Simulation summary

## La2Co2AlC (space group Immm, orthorhombic)
DFT-r2SCAN results
stiffness matrix element C44: 10.7 GPa
stiffness matrix element C55: 24.4 GPa
stiffness matrix element C66: 39.4 GPa

## SrGeTeO6 (space group P312), (0001) surface, ending in half a plane of Sr over 3 O, from the bulk band edges
DFT-HSE06 results
surface EA: 0.5 eV

## SrAu4Zn (space group C2/m, monoclinic)
DFT-r2SCAN results
abs. cross section per particle volume (small sphere in water, 400–700 nm): 29 μm²/μm³
abs. cross section per particle volume (small sphere in water, 700–1350 nm): 3.8 μm²/μm³

## SrCaPd2In4 (space group Amm2, orthorhombic)
DFT-r2SCAN results
ρλ product along the least favorable axis: 23.9 ×10⁻¹⁶ Ω m²

## Ac2MgTiS6 (space group P21/c)
r2SCAN+rVV10 results
B0: 77 GPa

## MgPd4Pt (space group Cmmm, orthorhombic)
DFT-r2SCAN results
net spin moment: 0.0 μB/atom

## W2Al (space group I4/mmm, tetragonal), on the lattice of V2Al
rev-vdW-DF2 results
lowest zone-center optical phonon frequency (negative if imaginary): 168.5 cm^-1

## Pt2V8O15 (space group C2/c, monoclinic)
DFT-r2SCAN results
calculated density: 6.56 g/cc
signed distance to the hull of all other phases (positive above): 269 meV per atom
E_coh: 5.83 eV atom⁻¹

## α-quartz SiO2 (space group P3221), Ge on Si's site next to Ge on Si's site
DFT-HSE06 results
binding energy of the complex (Fermi level at the valence band maximum, positive if bound): 0.01 eV
binding energy of the complex (Fermi level in the middle of the gap, positive if bound): 0.01 eV
binding energy of the complex (neutral pair from neutral constituents, positive if bound): 0.01 eV

## Mo3Ge (space group P4/mmm)
DFT-PBEsol results
mean density of states in a window of roughly ±0.2 eV centred on EF: 1.032 states/eV per atom
average electron speed at the Fermi level: 3.946 10⁵ m/s
free-carrier plasma energy averaged over all directions: 6.324 eV
ωp (basal plane): 6.212 eV
Drude plasma frequency for light polarized along c: 6.543 eV
ρ × λ (directional average): 6.029 10⁻¹⁶ Ω m²

## NaMgGa(SO4)3 (space group R3c, rhombohedral)
DFT-r2SCAN results
nearest-neighbour S–O distance: 1.45 Å
nearest-neighbour Ga–O distance: 1.95 Å
nearest-neighbour Mg–O distance: 1.98 Å
nearest-neighbour Na–O distance: 2.41 Å

## In7PAs6 (space group R3m), +1% uniaxial strain along [11-20]
DFT-HSE06 results
cell volume per atom: 28 A^3/atom

## Cd4SeTe3 (space group Pm, monoclinic), -1.5% biaxial strain in the (001) plane, other dimensions held
DFT-PBEsol results
lowest zone-center optical phonon frequency (negative if imaginary): 22.09 cm^-1

## SiP2Se6 (space group R3, rhombohedral)
r2SCAN with spin–orbit coupling results
remark: The undoped crystal's own electrons and holes change the coefficient by 10 μV/K or more up to 10¹⁸ per cm³ at 900 K, and the second set's often at heavier doping and lower temperature too. Those values hang on the gap, and on giving electrons and holes the same relaxation time. r2SCAN usually makes a gap too narrow. HSE06 gives these bands a gap of 1.72 eV
intrinsic a-axis conductivity per unit relaxation time (σa/τ) at T = 900 K: 0.0046 ×10¹⁸ per Ω m s
conductivity-to-relaxation-time ratio (undoped, c direction, 900 K): 0.0028 ×10¹⁸ per Ω m s

## Ir6Sn5B2 (space group P-62m, hexagonal)
the RPA on formation and cohesion (on r2SCAN's orbitals) results
RPA cohesive energy: 5.81 eV atom⁻¹

## Mo4IrRhCu2 (space group P4/mmm, tetragonal)
DFT-PBEsol results
c33: 397.5 GPa
c44: 129.4 GPa
νH: 0.368

## BiSeBr, Sb substitutional on Se in a sheet, 1 in 12
DFT-HSE06 results
remark: doubtful: differences from other cells or methods may come from unequal k-meshes, smearings or other settings
calculated largest energy gap near the Fermi level: 1.585 eV
calculated energy of the lowest unoccupied state relative to the highest occupied state: 0.347 eV

## Fe2Al(1 1 0) (space group I4_1/amd, tetragonal), 5.0 Å film
DFT-r2SCAN results
avg. NN distance rNN: 2.442 Å
height difference between the highest and lowest nuclei in the film: 4.157 Å
shortest interatomic contact: 2.313 Å

## Ti4N3 (space group R-3m, rhombohedral)
DFT-r2SCAN results
remark: without LO-TO splitting
highest-frequency Γ mode without LO–TO splitting: 607 cm^-1

## MgCu4Zn2 (space group I4/mmm)
DFT-r2SCAN results
plasma energy ħω_p: 6.93 eV
Fermi velocity vF (rms): 9.03 ×10⁵ m/s
ρ0λ product: 9.85 ×10⁻¹⁶ Ω m²
minimum plasma energy ħω_p: 6.83 eV
maximum plasma energy ħω_p: 6.98 eV
product of bulk resistivity and mean free path (ρ0λ) along the optimal axis: 9.52 ×10⁻¹⁶ Ω m²

## Sc6SnGe2Se3 (space group C2/m, monoclinic)
DFT-r2SCAN results
Sc-3d N(EF) per eV per Sc atom: 0.28
Sn-5s N(EF) per eV per Sn atom: 0.001
Sn-5p N(EF) per eV per Sn atom: 0.30
Ge-4s N(EF) per eV per Ge atom: 0.001
Ge-4p N(EF) per eV per Ge atom: 0.13
Se-4p N(EF) per eV per Se atom: 0.041

## GaPTeSe3 (space group P1, triclinic)
r2SCAN+rVV10 and r2SCAN results
largest longitudinal piezoelectric stress constant: 0.28 C/m²
maximum d33 over all directions: 9.4 pC/N
maximum shear piezoelectric coefficient d: 20.5 pC/N
hydrostatic piezoelectric strain coefficient (magnitude): 6.5 pC/N
longitudinal piezoelectric g constant maximised over direction: 97.2 mV m/N
largest electromechanical coupling k_t²: 1.7 %

## Cu2HfIn (space group Fm-3m, cubic)
r2SCAN with the coupling to phonons results
r2SCAN Sommerfeld coefficient: 3.69 mJ/(mol K²)

## ZrNiGa5 (space group P4/mmm, tetragonal)
DFT-r2SCAN results
interband part of Im ε(ω) at a photon energy of 0.5 eV: 57
interband part of Im ε(ω) at a photon energy of 0.75 eV: 36
interband part of Im ε(ω) at a photon energy of 1 eV: 36
interband part of Im ε(ω) at a photon energy of 1.25 eV: 24
interband part of Im ε(ω) at a photon energy of 1.5 eV: 23
interband part of Im ε(ω) at a photon energy of 2 eV: 24

## Ti3FeCu2Al3 (space group P-62m, hexagonal)
DFT-r2SCAN results
EFG Vzz (Cu): -0.26 ×10²¹ V/m²
quadrupole asymmetry parameter for copper: 0.00
abs(CQ) for Cu: 1.40 MHz
highest pure quadrupole resonance frequency of copper: 0.702 MHz
EFG Vzz (Al): -1.39 ×10²¹ V/m²
quadrupole asymmetry parameter for aluminum: 0.54

## La4Cu4O4SSe3 (space group P4mm, tetragonal), neutral missing O atom, 32-atom cell
DFT-HSE06 results
calculated largest energy gap near the Fermi level: 1.385 eV
calculated energy of the lowest unoccupied state relative to the highest occupied state: 1.030 eV

## Ni2ZnSi2 (space group P-3m1, trigonal)
DFT-r2SCAN results
shear modulus μ: 77.6 GPa
elastic modulus (E): 202 GPa
lateral contraction ratio ν: 0.30
calculated density: 6.37 g/cc
K: 167 GPa
universal anisotropy factor AU: 0.36

## Ni2Pt7 (space group P-31m, trigonal)
PBEsol+DMFT at 600 K with a fixed double counting, paramagnetic results
calculated paramagnetic-phase band gap from dynamical mean-field theory: 0.0 eV
mass enhancement m*/m from DFT+DMFT: 1.49
Sommerfeld coefficient γ per formula unit from DMFT: 59.4 mJ/(mol K²)
maximum DMFT instantaneous local moment √⟨m_z²⟩: 1.07 μB
largest dynamically screened local magnetic moment along a single axis in the paramagnetic phase (DMFT): 0.51 μB

## V4Mn (space group I4/m, tetragonal)
r2SCAN+rVV10 results
mean density of states in a window of roughly ±0.2 eV centred on EF: 1.043 states/eV per atom

## Ag2Ni2AsO6 (space group C2/m, monoclinic)
r2SCAN+U results
calculated density: 6.30 g/cc

## LuGa3(1 1 1) (space group Pm-3m, cubic)
DFT-r2SCAN results
WF: 4.2 eV

## CrF6 (space group R-3), +1.5% biaxial strain in the (11-20) plane
revTPSS results
calculated band gap: 1.8 eV